Computed values

[r2SCAN] GaAl3 (R-3m): total spin moment = 0.00 μB per formula unit
[PBE] B2 AuTi (remark: another spin order may be lower): total spin moment = 0.96 μB per formula unit
[r2SCAN] chalcopyrite AgGaS2 (I-42d): total spin moment = 0.00 μB per formula unit
[r²SCAN+rVV10] Sr8HO7 (Fm-3m): total spin moment = 0.00 μB per formula unit
[PBE] VFeB2 (Amm2): total spin moment = 1.76 μB per formula unit
[r²SCAN+rVV10] AgFe2SbTe4 (Fmm2) (remark: not the ground state): total spin moment = 7.25 μB per formula unit
[r2SCAN] Pb5V3O12 (P63/m) (remark: the magnetic order is undecided): total spin moment = 0.00 μB per formula unit
[r²SCAN+U] CoPtRh2O6 (R3) (remark: the magnetic order is undecided): total spin moment = 0.00 μB per formula unit
[r2SCAN] TiFe3 (P4/mmm): total spin moment = 5.46 μB per formula unit
[r2SCAN] La2HfO5 (Pnma): total spin moment = 0.00 μB per formula unit
[r2SCAN] hexagonal Gd2O2S (P-3m1): total spin moment = 0.00 μB per formula unit
[r2SCAN] CrB-type YSi (Cmcm): total spin moment = 0.00 μB per formula unit
[r2SCAN] RbLi2TaSi4O12 (C2): total spin moment = 0.00 μB per formula unit
[PBEsol] Sr2NiGe3 (Fmmm): total spin moment = 0.00 μB per formula unit
[r²SCAN+U] Ca2CuRh3O8 (Cm): total spin moment = 0.00 μB per formula unit
[PBEsol] cementite-type Pd3P: total spin moment = 0.00 μB per formula unit
[r2SCAN] ZrMo2N4 (P212121): total spin moment = 0.00 μB per formula unit
[r²SCAN+rVV10] KCoClF3 (P4bm): total spin moment = 0.00 μB per formula unit
[HSE06] MnRh2Ga (Fm-3m) (remark: other calculations of this phase find no net moment): total spin moment = 4.75 μB per formula unit
[r2SCAN] Co3Pt (Pmm2): total spin moment = 6.06 μB per formula unit
[r2SCAN] YFeSi2O7 (C2): total spin moment = 0.00 μB per formula unit
[r²SCAN+U] O3-LiVO2 (remark: in its own antiferromagnetic order): total spin moment = 0.00 μB per formula unit
[r2SCAN] VCo4Zn3 (P4/mmm): total spin moment = 0.00 μB per formula unit
[PBEsol] AgMnS2 (P63/mmc) (remark: other calculations of this phase find no net moment): total spin moment = 2.09 μB per formula unit